Ag-Al compound Ag7Al [No. 225] by HISS → electronic density of states near the Fermi level (within about 0.2 eV) 0.135 states/eV per atom
Mg-Pd-Ag compound MgPd2Ag [No. 123] by DFT-PBEsol → electronic density of states near the Fermi level (within about 0.2 eV) 0.352 states/eV per atom, mean magnitude of the group velocity on the Fermi surface 6.400 10⁵ m/s, Hill-averaged shear modulus G_H 47.54 GPa, isotropic Young's modulus in the Voigt–Reuss–Hill (VRH) scheme 127.4 GPa, C11 178.9 GPa, C12 90.28 GPa
AlB2-type MgB2 [P6/mmm] by DFT (LDA) → electronic density of states near the Fermi level (within about 0.2 eV) 0.235 states/eV per atom, mean magnitude of the group velocity on the Fermi surface 8.316 10⁵ m/s
tantalum rhodium germanide (TaRhGe) [No. 62], (010)-oriented surface, 7.7 Å film by WC → electronic density of states near the Fermi level (within about 0.2 eV) 0.787 states/eV per atom